[r2SCAN] Sc2SbS (space group R-3m): magnetic moment = 0.00 μB/formula unit
[r²SCAN+U+rVV10] TcTi3AlCo8Si16O51 (space group P1) (remark: the magnetic order is undecided): magnetic moment = 18.00 μB per formula unit
[r2SCAN] Hf3CuN2 (space group P63/mmc): net magnetisation = 0.00 μB per formula unit
[r²SCAN+U] In2CrWO8 (space group Cmmm): net magnetic moment = 0.00 μB per formula unit
[r2SCAN] pyrochlore Hf2Nd2O7 (remark: 4f moments left out): magnetic moment = 0.00 μB/formula unit
[r2SCAN] InHf4S8 (space group F-43m): magnetic moment = 0.00 μB per formula unit
[HSE06] SnCd2O4 (space group Pbam): magnetic moment = 0.00 μB/formula unit
[HSE06+D3] La3Ni (space group Pnma): total spin moment = 0.00 μB/formula unit
[r²SCAN+rVV10] EuCa2P2 (space group P-3m1): magnetic moment = 7.0 μB/formula unit
[r2SCAN] Lu2H3As3O9 (space group Pnma): total magnetization per formula unit = 0.00 μ_B
[r2SCAN] Pb4MnAs3O13 (space group R3m) (remark: another spin order may be lower): total magnetic moment per formula unit = 4.01 μB
[r²SCAN+U] cubic perovskite KMnF3 (space group Pm-3m) (remark: in its own antiferromagnetic order): magnetic moment = 0.00 μB per formula unit
[r2SCAN] Ru2CuO6 (space group P321): magnetic moment per formula unit = 1.06 μB
[LAK] FeCoF4 (space group Cmmm) (remark: another spin order may be lower): total magnetic moment = 1.08 μB/formula unit
[r²SCAN+rVV10] Bi2CdTe4 (space group R-3m): total magnetic moment = 0.00 μB per formula unit
[LDA] CrCo7 (space group P-6m2) (remark: doubtful): total spin moment = 6.20 μB per formula unit
[revPBE] PtCo (space group Pm-3m) (remark: another spin order may be lower): total magnetic moment = 2.33 μB/formula unit
[HSE06] InKO2 (space group Pna21): net magnetisation = 0.00 μB per formula unit
[r2SCAN] GaTiPt2 (space group P63/mmc): net magnetic moment = 0.00 μB/formula unit
[PBEsol] Mn2Co2Ni2Au2N (space group Fmmm) (remark: another spin order may be lower): total spin moment per formula unit = 9.17 μB
[r2SCAN] PbIn2S4 (space group Pnma): total magnetic moment per formula unit = 0.00 μB
[PBEsol] Mn3Sr2BaO9 (space group P-3m1) (remark: not the ground state): magnetic moment per formula unit = 9.0 μB
[PBEsol] AgCoZr4 (space group P4/mmm) (remark: other calculations of this phase find no net moment): total magnetic moment = 0.53 μB per formula unit
[r2SCAN] Ba3CaMoO7 (space group Cmcm): magnetic moment per formula unit = 0.00 μB